DFT results

We ran WC on YGa₂AlN₄ in P4̄2m and found that its unit cell volume (Z = 1) is 102.7 Å³.
We ran r²SCAN+rVV10 on CaAuSCl in Cmme and found that its unit cell volume (16 atoms) is 351.8 Å³.
We ran r²SCAN on arsenopyrite-type FeAsSe and found that its unit cell volume (12 atoms) is 195.4 Å³.
We ran optB86b-vdW on AcInSeS in I-4m2 and found that its unit cell volume (16 atoms) is 495.5 Å³.
We ran r²SCAN on LuCaPO in R3̄m and found that its unit cell volume (hexagonal axes, Z = 6) is 475.2 Å³.
When Pd3Au in I4/mmm is calculated with r²SCAN, the unit cell volume is 124.4 Å³ and the number of formula units Z is 2.
We ran r²SCAN on Zr₃Nb₂Zn in P4mm and found that its unit cell volume is 119.8 Å³ and its number of formula units Z is 1.
We ran r²SCAN+rVV10 on PtS₂ (platinum disulfide) in P6₃mc and found that its unit cell volume (6 atoms) is 115.9 Å³ and its volume per atom is 19.31 Å³.
When Cd3S2Se in Immm is calculated with PET-OMAD-S (machine-learned potential), the unit cell volume (Z = 2) is 247.2 Å³.
When Si₄Ge₂CSn in Pm is calculated with r²SCAN, the unit cell volume is 155.8 Å³ and the number of atoms in the cell is 8.
We ran GFN1-xTB (tight binding) on SnSi9 in I-4m2 and found that its unit cell volume is 456.6 Å³, its number of formula units Z is 2 and its volume per atom is 22.83 Å³.
We ran r²SCAN on BaTa₃Zn₅ in Cmce and found that its unit cell volume is 2807 Å³, its number of atoms in the cell is 144 and its volume per atom is 19.49 Å³.
When RbScS₂ in R3m is calculated with r²SCAN+rVV10, the unit cell volume (hexagonal axes) is 288.6 Å³, the number of formula units Z is 3 and the volume per atom is 24.05 Å³.
When LaGaSbBi in C222₁ is calculated with r²SCAN, the unit cell volume is 464.8 Å³ and the number of atoms in the cell is 16.
We ran r²SCAN+rVV10 on KBeF₃ (potassium trifluoroberyllate) in Pnma and found that its unit cell volume is 278.0 Å³ and its number of atoms in the cell is 20.
When Pb2UCoO6 in Fm-3m is calculated with r²SCAN, the unit cell volume (40 atoms) is 553.1 Å³.